Simulation summary

MnFeNi5Ga [Amm2] by r²SCAN (remark: another spin order may be lower) → magnetic moment per formula unit 9.50 μB
cubic GaCr [Pm-3m] by HSEsol → magnetic moment per formula unit 0.00 μB
monoclinic MnMgAg<sub>2</sub>O<sub>4</sub> [P2/m] by r2SCAN+U → magnetic moment per formula unit 0.00 μB
monoclinic Pd<sub>2</sub>Sr<sub>3</sub>As<sub>2</sub> [C2/m] by r²SCAN → magnetic moment per formula unit 0.81 μB